DFT results

Fe1 Mn1 Na1 O4 [Imma] / DFT-PBE / cell volume V (28 atoms) 318.6 Å³ / volume per atom 11.38 Å³
MgIrSn3 [C2/m] / DFT-r2SCAN / cell volume V (20 atoms) 462.4 Å³
MgHg3O4 [Cmmm] / DFT-r2SCAN / cell volume V 215.4 Å³ / number of formula units Z 2
Cr3Sn [Pm-3n] / DFT-HSE06 / cell volume V (8 atoms) 105.2 Å³ / volume per atom 13.15 Å³
S1 Se3 Ti1 W1 [P3m1] / r2SCAN+rVV10 / cell volume V 123.0 Å³ / number of formula units Z 1
Ge1 N2 O1 Si1 [P2_1] / MS1 / cell volume V (Z = 2) 128.2 Å³
ordered Hf0.5Zr0.5Ni3 [P-6m2] / PET-OMat-S (machine-learned potential) / cell volume V 103.6 Å³ / number of atoms in the cell 8 / volume per atom 12.95 Å³
Li6Ir2O7 [C2/m] / DFT-r2SCAN / cell volume V (Z = 2) 324.9 Å³ / volume per atom 10.83 Å³
C2 Ta1 W1 [Pmm2] / PET-MAD-S 1.6 (machine-learned potential) / cell volume V 44.09 Å³ / number of atoms in the cell 4
Cd3BiCl3 [Pm] / vdW-DF3-opt2 (remark: doubtful: the cells may differ in a second way, such as a distortion that only some of them made, so their differences needn't come from the stated change) / cell volume V (7 atoms) 219.3 Å³
Al2 B2 N4 O1 Zn1 [P2_1] / DFT-r2SCAN / cell volume V 193.0 Å³ / number of atoms in the cell 20
Al1 In3 Se4 [Pm-3m] / DFT-r2SCAN / cell volume V 192.2 Å³ / number of formula units Z 1 / volume per atom 24.02 Å³
KNdSe2 [R-3m] / HISS / cell volume V (hexagonal axes, 12 atoms) 371.5 Å³
B2 Mo5 Si1 [I4/mcm] / DFT-r2SCAN / cell volume V (Z = 4) 402.3 Å³
PtAu [R-3m] / optB88-vdW / cell volume V (hexagonal axes) 100.6 Å³ / number of formula units Z 3
Cr1 F6 K1 Sr1 [P31c] / r2SCAN+U / cell volume V 248.9 Å³ / number of formula units Z 2 / volume per atom 13.83 Å³
Pt1 Ti2 [I4/mmm] / PET-OMAD-S (machine-learned potential) / cell volume V (Z = 2) 92.37 Å³ / volume per atom 15.40 Å³
Mg2 Se5 Te1 Zn4 [P3m1] / r2SCAN+SOC / cell volume V 299.3 Å³ / number of atoms in the cell 12
Ba6SbB3S12 [P21/c] / r2SCAN-L / cell volume V (Z = 4) 2270 Å³ / volume per atom 25.79 Å³
Ba1 Cu3 Ga5 [Imm2] / DFT-r2SCAN / cell volume V 323.8 Å³ / number of formula units Z 2
Co6 Nb1 Ta1 [P4/mmm] / DFT-PBEsol / cell volume V 92.82 Å³ / number of formula units Z 1
Mg1 Sb2 Sn1 [R3m] / DFT-r2SCAN / cell volume V (hexagonal axes) 417.5 Å³ / number of atoms in the cell 12 / volume per atom 34.79 Å³
Ag1 S8 Sc5 [F-43m] / PET-OMAD-S+D3(BJ) (machine-learned potential) / cell volume V 1157 Å³ / number of atoms in the cell 56
TaSi2 [Fm-3m] / DFT-PBEsol / cell volume V 216.5 Å³ / number of atoms in the cell 12 / volume per atom 18.05 Å³